crystal; symmetry; case; method; remark; result
CsCuBr3; C2221; (001) surface, ending in Br over Cu, from the bulk band edges; r2SCAN+rVV10; -; surface ionization energy 7.0 eV
Te2 Tl1 Tm1; R-3m; (10-14) face, outermost layer Te, subsurface TlTm, from the bulk band edges; HSE; 4f levels left out; surface ionization energy 4.0 eV
As1 B2 P1; I-42d; (100) face; r²SCAN; -; surface ionization energy 5.3 eV
Fe1 La3 S7 Si1; P6_3; (10-10) face, outermost layer half a plane of Fe, subsurface S, from the bulk band edges; r²SCAN; -; surface ionization energy 3.6 eV
Al4 As1 Ga1 Sb4; Imm2; (100) face, 6.4 Å thick film; HSE; -; surface ionization energy 5.4 eV
pyrite-type ZnSe2; Pa-3; (110) face, outermost layer Se, subsurface Zn2Se2, from the bulk band edges; HSE; -; surface ionization energy 5.5 eV
Ag1 Al1 Te2; -; thin (010)-oriented layer, parent-cubic {110} orientation, thickness of about 9 Å, with replacement of the outermost tellurium by selenium; TM; -; ionization energy 5.4 eV
Cr1 O8 P2 Sn1; P2_1/m; (010) face, outermost layer 2 O, subsurface CrSnP2O4, from the bulk band edges; HSE; -; surface ionization energy 6.7 eV